According to MACE-MPA-0 (machine-learned potential), PbAl2TiO6 in I-42m has a lowest optical phonon at the zone centre (negative if imaginary) of -308.9 cm⁻¹.

At the PET-OMat-S (machine-learned potential) level, GaBP2 in P3m1, trigonal shows a lowest optical phonon at the zone centre (negative if imaginary) of 123.3 cm⁻¹.